DFT results

Formula, Functional, Shortest interatomic distance across the interface [Å]
P6_3/mmc Mg(10-10) on top of P2_12_12 Pd7Se4(110), r²SCAN+rVV10, 2.46